## tetragonal Mg<sub>4</sub>RbSb<sub>3</sub> [P4/mmm], neutral Sb vacancy (8-fold site), 32-site supercell, all Δμ = 0 relative to the elemental phases
r2SCAN results
formation energy: 3.55 eV

## orthorhombic Au<sub>2</sub>GeS<sub>3</sub> [Cmc2<sub>1</sub>], neutral Au vacancy, Au-rich
r²SCAN+rVV10 results
formation energy: 0.41 eV

## rhombohedral MnNaCl<sub>3</sub> [R-3], neutral Mn vacancy, 30-site supercell, all Δμ = 0 relative to the elemental phases
PBEsol results
formation energy: 2.17 eV

## tetragonal In<sub>4</sub>PAs<sub>2</sub>Sb [P-42m], neutral antisite Sb on the As sublattice, 32-site supercell, all Δμ = 0 relative to the elemental phases
r2SCAN results
formation energy: 0.38 eV

## monoclinic Hg<sub>7</sub>Se<sub>3</sub>Te<sub>4</sub> [Cm], neutral Se vacancy (site 1 of 3), 42-site supercell, all Δμ = 0 relative to the elemental phases
N12 results
remark: doubtful: it includes the strain energy of another functional's geometry
formation energy: 1.11 eV

## orthorhombic BiSrLi [Pnma], neutral antisite Bi on the Sr sublattice, 24-site supercell, all Δμ = 0 relative to the elemental phases
TPSS results
remark: doubtful: it includes the strain energy of another functional's geometry
formation energy: 2.52 eV

## Fe6Co [R-3m], neutral C interstitial, 28-atom cell, Co-rich
MACE-MPA-0 (machine-learned potential) results
formation energy: 1.15 eV

## tetragonal Pd<sub>6</sub>ScSb [P4/mmm], neutral antisite Sb on the Sc sublattice, 32-site supercell, all Δμ = 0 relative to the elemental phases
PBEsol results
formation energy: 1.88 eV

## hexagonal Co<sub>3</sub>SnGe<sub>2</sub> [P6/mmm], neutral Sn vacancy, 36-site supercell, all Δμ = 0 relative to the elemental phases
r2SCAN results
formation energy: 2.84 eV

## hexagonal Li2O2 [P63/mmc], neutral Li vacancy, site 2c at 1/3 2/3 0.25, Li-rich
r2SCAN results
formation energy: 3.79 eV

## rhombohedral Pd<sub>3</sub>SbO<sub>8</sub> [R-3m], neutral interstitial He atom, 24-site supercell, all Δμ = 0 relative to the elemental phases
r2SCAN results
formation energy: 0.39 eV

## D8m W<sub>5</sub>Si<sub>3</sub>, neutral W vacancy, 4b position, fractional coordinates (0, 0.5, 0.25), tungsten-rich conditions
r2SCAN results
formation energy: 0.39 eV

## β-ZnP<sub>2</sub> [P2<sub>1</sub>/c], neutral Zn vacancy, 4e site (0.08, 0.25, 0.39), under Zn-rich conditions
r2SCAN results
formation energy: 2.56 eV

## Sr2Bi2Ti2OF2 [I4/mmm], neutral Sr vacancy, Sr-rich
r2SCAN results
formation energy: 3.39 eV

## trigonal Ga<sub>2</sub>TeSe [P3m1], neutral Se vacancy (site 3 of 3), 36-site supercell, all Δμ = 0 relative to the elemental phases
r²SCAN+D3(BJ) results
formation energy: 3.66 eV

## B4P2AsSb [R3m], neutral As vacancy, 72-atom cell, from the pure elements
r2SCAN results
formation energy: 5.53 eV